Simulation summary

| crystal | symmetry | method | remark | result |
|---|---|---|---|---|
| rhodium zinc silicide (Rh5Zn4Si) | P4/mmm | r2SCAN | - | field gradient Vzz (Si) -1.00 ×10²¹ V/m²; field gradient's asymmetry (Si) 0.00 |
| CaLa4Si3O13 | P63 | r2SCAN | signs depend on the cell's orientation | ions' part of the Pockels coefficient (r33) 1.05 pm/V; ions' part of the Pockels coefficient (r13) -0.83 pm/V; ions' part of the Pockels coefficient (r41) -0.56 pm/V; ions' part of the Pockels coefficient (r51) 0.03 pm/V |
| strontium zinc tantalum oxide (Sr2ZnTaO6) | C2/m | HSE06 | - | calculated gap of one spin 6.20 eV |
| La-Pt-Cu compound La2Pt3Cu | Fmmm | r2SCAN | - | colour CIELAB (L*) 77; colour CIELAB (a*) -3; colour CIELAB (b*) -1; colour CIELAB (C*) 3 |